DFT results

We ran Boltzmann equation in r²SCAN+rVV10 on Cu9Sc5Se12 [P31m] (temperature: 300) and found that its average relative linewidth ⟨Γ/ω⟩ at 300 K from the r2SCAN phonon Boltzmann equation is 8.98 %.
We ran Boltzmann equation in r²SCAN+rVV10 on the potassium neptunium oxide K₂NpO₄ [I4/mmm, tetragonal] and found that its average relative linewidth ⟨Γ/ω⟩ at 300 K from the r2SCAN phonon Boltzmann equation is 8.63 %.
We ran Boltzmann equation in r²SCAN on GeSi₇O₁₆ [P3₁21, trigonal] and found that its average relative linewidth ⟨Γ/ω⟩ at 300 K from the r2SCAN phonon Boltzmann equation is 1.70 % and its average κ_L at 300 K (BTE, r2SCAN) is 3.63 W/m·K.